Calculated properties

[r2SCAN+rVV10] K3TaS4 (Pnma): unit cell volume (Z = 4) = 917.1 Å³, volume per atom = 28.66 Å³
[r2SCAN+rVV10] Ba2HOI (No. 12): unit cell volume = 561.6 Å³, number of formula units Z = 4
[MACE-MPA-0 (machine-learned potential)] VHfN2 (No. 59): unit cell volume (8 atoms) = 82.00 Å³
[AM05] CsLi2Br3 (P-4m2): unit cell volume = 185.5 Å³, number of formula units Z = 1
[r2SCAN] IrCo3 (No. 10): unit cell volume (8 atoms) = 94.24 Å³, volume per atom = 11.78 Å³
[r2SCAN+rVV10] WUO6 (No. 2): unit cell volume = 461.4 Å³, number of formula units Z = 4
[PET-OMat-S (machine-learned potential)] Zn7MgHg2Se2Te8 (No. 8): unit cell volume = 1203 Å³, number of atoms in the cell = 40, volume per atom = 30.08 Å³
[LDA] cubic strontium titanate (No. 221): unit cell volume (Z = 1) = 57.59 Å³
[HSE06] NbYGe (No. 129): unit cell volume (Z = 2) = 126.7 Å³, volume per atom = 21.12 Å³
[MEAM (force field)] FeMn (Pm-3m): unit cell volume = 24.03 Å³, number of formula units Z = 1
[r2SCAN+D4] Hg3AsSe4I (P63mc): unit cell volume (Z = 2) = 528.7 Å³
[r2SCAN+rVV10] Th3ON2Te3 (No. 115): unit cell volume = 428.8 Å³, number of atoms in the cell = 18
[optB88-vdW] silver indium telluride (AgInTe2) (No. 122): unit cell volume = 571.1 Å³, number of formula units Z = 4
[PBE] Cs4HFBr2 (No. 65): unit cell volume (Z = 2) = 610.8 Å³
[PBEsol] In3Y2La (No. 123): unit cell volume (Z = 1) = 160.6 Å³
[r2SCAN] Ta6Yb2C7 (No. 164): unit cell volume (15 atoms) = 190.8 Å³
[PET-OMAD-S (machine-learned potential)] Ag3Ge (No. 221): unit cell volume (4 atoms) = 67.39 Å³
[PBE] ZnMgGeSiO6 (No. 146): unit cell volume (hexagonal axes, 30 atoms) = 290.3 Å³
[PET-OMAD-S+D3(BJ) (machine-learned potential)] CdMg2S2Te (No. 36): unit cell volume = 606.2 Å³, number of atoms in the cell = 24, volume per atom = 25.26 Å³
[PBEsol] Al6P5As (No. 21): unit cell volume = 500.4 Å³, number of formula units Z = 2
[r2SCAN] Ca2SbBr (No. 225): unit cell volume (16 atoms) = 454.7 Å³, volume per atom = 28.42 Å³
[PBE+U] Mn6O11F (Amm2): unit cell volume = 361.4 Å³, number of formula units Z = 2
[r2SCAN] AlLiCs2Cl6 (No. 225): unit cell volume = 1029 Å³, number of formula units Z = 4, volume per atom = 25.73 Å³
[PBE0] Sn7Ti8CdF48 (No. 225): unit cell volume (256 atoms) = 4915 Å³, volume per atom = 19.20 Å³